r²SCAN run on AgPb(SeO3)2 (C2/c) finished: formation energy = -0.82 eV per atom
r2SCAN+rVV10 run on cesium potassium cadmium phosphide (CsKCd2P2) (P-3m1) finished: formation energy = -0.47 eV per atom
LDA run on ZnNi3S4 (P-43m) finished: formation energy = -0.40 eV per atom
r²SCAN run on francium zinc gallium fluoride (FrZnGaF6) (Imma) finished: formation energy = -2.90 eV per atom
r2SCAN+D4 run on disulfur dibromide (Aea2) finished: formation energy = -0.05 eV per atom
HSEsol run on lithium indium tin selenide (LiInSnSe4) (I212121) finished: formation energy = -0.69 eV per atom
r²SCAN run on KCe2N3 (P63/mmc) finished: formation energy = -1.28 eV per atom
rVV10 run on C5H4N2O3Te2 (P-1) (remark: doubtful: the cell isn't fully relaxed) finished: formation energy = -0.29 eV per atom
PET-MAD-S 1.6 (machine-learned potential) run on InGa3As2Sb2 (Amm2) finished: formation energy = -0.29 eV per atom
TM run on titanium yttrium nitride (Ti6Y2N) (P-3m1) (remark: doubtful: it includes the strain energy of another functional's geometry) finished: formation energy = -0.29 eV per atom
RPBE run on Dy3Ga5O12 garnet finished: formation energy = -2.36 eV per atom
r2SCAN+rVV10 run on potassium calcium bismuth phosphide (K2Ca2BiP) (P4mm) finished: formation energy = -0.89 eV per atom
r²SCAN run on YAu2Sn intermetallic (Fm-3m) finished: formation energy = -0.70 eV per atom
r²SCAN run on cesium rubidium vanadium oxide (Cs2Rb2V2O7) (C2/m) finished: formation energy = -2.47 eV per atom
MACE-MPA-0 (machine-learned potential) run on nickel germanide (Ni7Ge) (Pmm2) finished: formation energy = -0.11 eV per atom
r²SCAN run on SrZn(SO4)2 (R-3) finished: formation energy = -1.97 eV per atom
r2SCAN+rVV10 run on beryllium hafnium telluride (BeHfTe) (Cmcm) finished: formation energy = -0.66 eV per atom
r²SCAN run on Ga3Bi intermetallic (P63/mmc) finished: formation energy = 0.20 eV per atom
r2SCAN+U run on Ca0.75Y0.25TiO3 (Pnma), disordered solid solution finished: formation energy = -3.49 eV per atom
r²SCAN run on Zr2Pd3Ga4 intermetallic (Cmce) finished: formation energy = -0.70 eV per atom
r2SCAN+D3(BJ) run on indium tin telluride (InSnTe) (R-3m) finished: formation energy = -0.28 eV per atom
HSE run on Ir2InGa intermetallic (P4/mmm) finished: formation energy = -0.41 eV per atom
r²SCAN run on tantalum carbide (Ta3C) (P21/m) finished: formation energy = -0.50 eV per atom
r2SCAN+U run on cupric oxide (Pbcm) finished: formation energy = -0.78 eV per atom; vs lab value: CuO (C2/c): formation enthalpy -156.06 kJ/mol (298 K)
r²SCAN run on lanthanum nickel phosphide (La2Ni5P5) (I4/mmm) finished: formation energy = -0.93 eV per atom
r²SCAN run on barium calcium tungsten nitride (Ba2CaWN4) (Fddd) finished: formation energy = -1.20 eV per atom
GGA-PBEsol run on titanium nickel silicide (TiNi6Si) (P4/mmm) finished: formation energy = -0.51 eV per atom
r2SCAN+rVV10 run on Cs2Cu2Te7Se (P21) finished: formation energy = -0.44 eV per atom
rVV10 run on Nb2O2I3Br (P1) finished: formation energy = -1.69 eV per atom
r²SCAN run on NaSbO2 (C2/c) finished: formation energy = -1.62 eV per atom
r²SCAN run on Au12In3Sn intermetallic (P4/mmm) finished: formation energy = -0.08 eV per atom
r²SCAN run on hafnium zirconium oxide (Hf3ZrO8) (P-1) finished: formation energy = -3.78 eV per atom